First-principles data

monoclinic titanium oxide (Ti5O) (space group #15) / r2SCAN / mass that the first step takes up as Al 7.0 %